{"formula": "KCrS2", "sg": "R-3m", "case": "at 300 K", "xc": "r2SCAN", "grain-interior phonon thermal conductivity parallel to a at 100 nm grain size [W/(m K)]": 9.0, "phonon thermal conductivity in the b direction inside one 100 nm grain [W/(m K)]": 9.0, "intragrain lattice thermal conductivity along c for a grain size of 100 nm [W/(m K)]": 3.6}
{"formula": "orthorhombic Ga₂Al₂As₂O₉", "sg": "Pbam", "case": "calculated at 300 K", "xc": "r2SCAN", "grain-interior phonon thermal conductivity parallel to a at 100 nm grain size [W/(m K)]": 3.0, "phonon thermal conductivity in the b direction inside one 100 nm grain [W/(m K)]": 3.3, "intragrain lattice thermal conductivity along c for a grain size of 100 nm [W/(m K)]": 5.2}